When Ag2ZnGeSSe3 (Cm) is calculated with PET-OMAD-S+D3(BJ) (machine-learned potential), the lowest optical phonon at the zone centre (negative if imaginary) is 35.51 cm⁻¹.
We ran PET-OMAD-S (machine-learned potential) on wolframite-type magnesium wolframate ((001) in-plane biaxial strain of +2%) and found that its lowest optical phonon at the zone centre (negative if imaginary) is 90.68 cm⁻¹.
We ran DFT-PBEsol on InGaB2N4 (Amm2) (+3.6% strain along the [010] axis, no transverse cell relaxation) and found that its lowest optical phonon at the zone centre (negative if imaginary) is -172.8 cm⁻¹, its mean electronic relative permittivity is 6.536 and its long-wavelength refractive index (mean over directions) is 2.557.
When TaNb4Mo (Cmmm) (+2% strain applied along the [100] axis) is calculated with PET-OMAD-S (machine-learned potential), the lowest optical phonon at the zone centre (negative if imaginary) is 107.7 cm⁻¹.
We ran DFT-r2SCAN on MgZn2S3 (P63mc) and found that its lowest optical phonon at the zone centre (negative if imaginary) is 36.23 cm⁻¹, its mean lattice thermal conductivity at 300 K is 16.34 W/(m K), its lattice thermal conductivity across the c axis at 300 K is 18.16 W/(m K), its lattice thermal conductivity along the c axis at 300 K is 12.71 W/(m K) and its mean lattice thermal conductivity at 300 K with a single isotope of each element is 17.01 W/(m K).
We ran GFN1-xTB (tight binding) on Ge2Sn5Si (Cmm2) ((001) in-plane biaxial strain of -3%) (remark: doubtful: it relaxed to a cell whose proportions differ from the given one's by over 8%) and found that its lowest optical phonon at the zone centre (negative if imaginary) is -37.28 cm⁻¹.
We ran DFT-r2SCAN on TiNiIrAl (F-43m) (at p = 8 GPa) and found that its lowest optical phonon at the zone centre (negative if imaginary) is 141.9 cm⁻¹.
When Al5P2As2Sb (R3m) is calculated with optB88-vdW, the lowest optical phonon at the zone centre (negative if imaginary) is 48.35 cm⁻¹.
We ran PET-OMat-S (machine-learned potential) on Pd4Ga (Cmmm) and found that its lowest optical phonon at the zone centre (negative if imaginary) is 103.8 cm⁻¹.
When Cu4P (I4/m) (on the lattice of Cu4As) is calculated with HSE12, the lowest optical phonon at the zone centre (negative if imaginary) is -70.15 cm⁻¹.
When Hf4NbVC6 (C2/m) is calculated with PET-OMat-S (machine-learned potential), the lowest optical phonon at the zone centre (negative if imaginary) is 101.9 cm⁻¹.
We ran PET-OMAD-S+D3(BJ) (machine-learned potential) on fluorotribromomethane (CBr3F) (Pnma) (at p = 1.5 GPa) and found that its lowest optical phonon at the zone centre (negative if imaginary) is 25.88 cm⁻¹.
We ran DFT-r2SCAN on CoGaS (Pmn21) (with the lattice vectors of IrGaS) and found that its lowest optical phonon at the zone centre (negative if imaginary) is 67.02 cm⁻¹.
We ran PET-OMat-S (machine-learned potential) on MgMnPd4Au2N2 (I4/mmm) (remark: not the ground state) and found that its lowest optical phonon at the zone centre (negative if imaginary) is 53.66 cm⁻¹.
When Cs3RbS2 (P-4m2) is calculated with DFT (LDA), the lowest optical phonon at the zone centre (negative if imaginary) is 39.68 cm⁻¹.
We ran DFT-r2SCAN on Hg2GeSiAs4 (I-4) (+2% strain along the [001] axis, no transverse cell relaxation) and found that its lowest optical phonon at the zone centre (negative if imaginary) is 27.64 cm⁻¹.
When nickel monoselenide (NiSe) (R-3m) (with the lattice vectors of NiTe) is calculated with rVV10, the lowest optical phonon at the zone centre (negative if imaginary) is 80.79 cm⁻¹.
We ran PET-OMat-S (machine-learned potential) on Cd2MnS3 (P63mc) ((11-20) in-plane biaxial strain of +1%) (remark: not the ground state) and found that its lowest optical phonon at the zone centre (negative if imaginary) is 25.16 cm⁻¹.
When Al3As2Sb (Immm) is calculated with DFT-PBEsol, the lowest optical phonon at the zone centre (negative if imaginary) is 56.99 cm⁻¹.
We ran PET-MAD-S 1.6+D3(BJ) (machine-learned potential) on AuPS2 (Pm) (ε_biax = +2% in the (100) plane, all other strains zero) and found that its lowest optical phonon at the zone centre (negative if imaginary) is 91.96 cm⁻¹.
We ran DFT-r2SCAN on Na2InNbO4 (I-42m) and found that its lowest optical phonon at the zone centre (negative if imaginary) is -129.3 cm⁻¹, its mean electronic relative permittivity is 4.034, its long-wavelength refractive index (mean over directions) is 2.009 and its birefringence (extraordinary less ordinary index) is -0.057.
When TaW4 (R-3m) ((11-20) in-plane biaxial strain of +2%) is calculated with DFT-HSE06, the lowest optical phonon at the zone centre (negative if imaginary) is 160.4 cm⁻¹.
We ran DFT-r2SCAN on AgSnGaF6 (P312) and found that its lowest optical phonon at the zone centre (negative if imaginary) is -55.63 cm⁻¹, its mean electronic relative permittivity is 2.912, its long-wavelength refractive index (mean over directions) is 1.706 and its birefringence (extraordinary less ordinary index) is -0.015.
We ran DFT-HSE06 on RhGe2 (Fm-3m) (with the lattice vectors of RhSn2) and found that its lowest optical phonon at the zone centre (negative if imaginary) is 71.39 cm⁻¹.